## rhombohedral Bi2Se3 (R-3m)
optB86b-vdW results
heat of formation: -0.39 eV per atom
measured: formation enthalpy = -140.2 kJ/mol

## FrV2SbO8 (P-3)
r2SCAN results
heat of formation: -2.25 eV per atom